Task: estimate the BEEF-vdW result for Cr₁₆CoNi (space group C2/m, No. 12) (remark: another spin order may be lower).
Answer: magnetic moment 3.27 μB/formula unit

Task: estimate the PBE+U result for MnCrVO₅ (space group C2/c, No. 15).
Answer: magnetic moment 2.0 μB/formula unit